Computed values

At the r2SCAN+rVV10 level, the magnesium selenide MgSe2 (P6_3/mmc) shows a nearest neighbours (Se–Se) of 2.38 Å and a nearest neighbours (Mg–Se) of 2.71 Å.